Simulation summary

According to r²SCAN, L10 IrV has a N(E_F) including spin-orbit coupling of 0.82 per eV per atom and an E_coh (SOC) of 6.07 eV/atom.
According to r²SCAN with HSE06 band edges, the F_Se defect in OsSbSe (P2_1/c) (optimal growth conditions for forming the defect) has a defect formation energy ΔH_D,q (q = +1, E_F = E_V) of 2.38 eV, a defect formation energy ΔH_D,q (q = 0, E_F = E_V) of 3.21 eV, a defect formation energy ΔH_D,q (q = -1, E_F = E_V) of 4.10 eV, a defect formation energy ΔH_D,q (q = -2, E_F = E_V) of 5.76 eV and a defect formation energy ΔH_D,q (q = -3, E_F = E_V) of 7.19 eV.
At the r²SCAN + SOC level, holes in AgYSrSeS2 (Cmcm) shows a max. power factor/τ (Seebeck magnitude ≥ 100 μV/K, T = 300 K) of 9.3 ×10¹⁰ W/(m K² s).
According to HSE, orthorhombic tridymite (SiO2) (C2221) (+3.6% shear strain between [001] and [100]) has a nearest-neighbor distance averaged over all atoms of 1.606 Å, a minimum first-shell distance around O of 1.602 Å and a maximum first-shell O–neighbour separation r_max of 1.611 Å.
According to PET-OMAD-S (machine-learned potential), copper cadmium gallium sulfide (CuCdGaS3) (Cm) (+1.5% (001) biaxial strain) has a wavenumber of the lowest-lying optical phonon at the Brillouin zone centre (negative if imaginary) of 59.60 1/cm.
According to HSE, rubidium lithium niobium sulfide (Rb2LiNbS4) (Fddd) has a calculated E_g^dir of 3.28 eV and a calculated SOC-corrected band gap of 3.28 eV.
At the r²SCAN+U level, barium uranium fluoride (Ba2UF8) (I4/mmm) shows a U–F nearest-neighbor distance of 2.30 Å and a Ba–F nearest-neighbor distance of 2.68 Å.
According to r²SCAN + SOC, KB5O6(OH)4·2H2O (Aea2) has a SOC-induced valence-band spin splitting of 0.00 meV and a conduction-band spin splitting of 0.00 meV.
According to HSE, CuYOSe(101) (P4/nmm) (top layer Se, then CuO, from the bulk band edges) has a surface ionization energy of 5.54 eV.
According to r²SCAN + SOC, MgNb2Co2 intermetallic (P4/mbm) has a MAE per unit volume of 0.79 MJ/m³.
At the r²SCAN+rVV10 level, Na2RuO6H6 (P-3) shows an average Bader volume of Na of 8.0 Å³, an average Bader volume of Ru of 11.0 Å³, an average Bader volume of O of 15.4 Å³ and an average Bader volume of H of 2.1 Å³.
According to HSE06 + SOC, strontium tin telluride (SrSn3Te4) (P4/mmm) has a relaxation-time-normalized electrical conductivity of the undoped crystal at room temperature of 0.0024 ×10¹⁸ per Ω m s, a relaxation-time-normalized electrical conductivity of the undoped crystal at 600 K of 0.15 ×10¹⁸ per Ω m s and a relaxation-time-normalized electrical conductivity of the undoped crystal at 900 K of 0.89 ×10¹⁸ per Ω m s.
At the r²SCAN level, Ca2AgZn3Al4 intermetallic (P-4m2) shows a shear elastic modulus of 34.1 GPa, a Young's modulus (Y) of 87.3 GPa, a Poisson's coefficient ν of 0.28, a calculated density of 4.18 g/cm^3, a bulk modulus of elasticity of 66.0 GPa and a universal elastic anisotropy index of 0.18.
At the HSE level, the (C_O–F_i) defect complex in m-ZrO2 (remark: C_O–F_i(0) can rearrange into a lower defect; the host may rearrange around C_O–F_i(0); C_O–F_i can rearrange into a lower defect; the host may rearrange around F_i(0); F_i can rearrange into a lower defect) shows an association energy (neutral defects, isolated defects minus complex) of 3.59 eV.
According to HSE, potassium sodium neptunium oxide (K3NaNp2O6) (C2/c) has a calculated E_g^dir of 3.37 eV.
At the r²SCAN with HSE06 band edges level, Ba on K's site in K2Pb(SO4)2 (R-3m) (remark: further charges may be stable) shows a charge-state transition level (+1/0) referenced to the VBM of 5.00 eV and a charge-state transition level (+1/0) under the CBM of 1.07 eV.
At the HSE06 + SOC level, holes in Ba2ZnMoO6 (Fm-3m) shows a 600 K Seebeck coefficient when doped to 1e+18 carriers per cubic centimeter of 856 μV K⁻¹, a 600 K Seebeck coefficient when doped to 1e+19 carriers per cubic centimeter of 658 μV K⁻¹, a 600 K Seebeck coefficient when doped to 1e+20 carriers per cubic centimeter of 460 μV K⁻¹ and a 600 K Seebeck coefficient when doped to 1e+21 carriers per cubic centimeter of 263 μV K⁻¹.
According to BLYP, Ag9Al5In intermetallic (R3) (remark: doubtful) has an electronic DOS in a window of about ±0.4 eV centered on the Fermi energy of 0.264 states/eV per atom.
At the r²SCAN level, kesterite ZnCu2SiSe4 (for T = 600 K) shows a median mean free path of heat-carrying phonons of 61 nm, a median phonon group velocity (heat-carrying modes) of 2.4 km/s and a median lifetime of heat-carrying phonons of 20 ps.
At the r²SCAN+rVV10 level, strontium uranium sulfide (Sr3US6) (R-3c) (for T = 300 K) shows a cutoff frequency for 50% of the phonon heat transport of 37 1/cm and a cutoff frequency for 90% of the phonon heat transport of 157 1/cm.
According to r²SCAN, Ni5MgAsP (C2/c) has a calculated electronic band gap of 0.00 eV.
At the r²SCAN level, a substitutionally disordered alloy of Cu2CdSiSe3.583S0.417 (Pmn2_1) shows a mixing energy of 2.5 meV per atom, a ΔH_mix/[x(1 − x)] of 0.053 eV per shared site, a calculated density of 5.31 g/cm^3 and a (V − V_Vegard)/V_Vegard of 0.0 %.
At the r²SCAN+rVV10 level, C18H18Bi2Br6S4 (P-1) shows a K_0 of 12 GPa.
According to r²SCAN+rVV10, ordered Cs0.8Rb0.2I (I4/mmm) has an average Bader volume of Cs of 42.0 Å³, an average Bader volume of Rb of 32.8 Å³ and an average Bader volume of I of 64.5 Å³.